Formula, Space group, Method, Total spin moment [μB per formula unit]
L12 Ni3Fe, -, DFT-r2SCAN, 5.19
Hf4Sn2N3, C2/m, DFT-r2SCAN, 0.00